According to r2SCAN+U, Mg₂Nb₂VO₈ in C2/c has a total spin moment of 0.00 μB per formula unit. According to r2SCAN, ThCu₄Al₈ in I4/mmm has a total magnetization of 0.00 μB per formula unit. According to r2SCAN, RbAuN₄ in I4/mmm has a magnetic moment of 0.00 μB per formula unit. According to PBE+U, CsMnSe₂O₈ in C2 has a total spin moment of 0.00 μB/formula unit. At the r2SCAN+rVV10 level, VMoCl₄ in P2/m (remark: doubtful; another spin order may be lower) shows a magnetic moment of 1.37 μB/formula unit. At the optB86b-vdW level, Co₃Zn in P-6m2 (remark: another spin order may be lower) shows a total spin moment of 4.22 μB per formula unit. According to r2SCAN, lithium zinc vanadate in P4₁22 has a total spin moment of 0.00 μB per formula unit. According to PBE, Ba2GeMoO6 in P4/mmm (remark: another spin order may be lower) has a total spin moment of 0.94 μB/formula unit.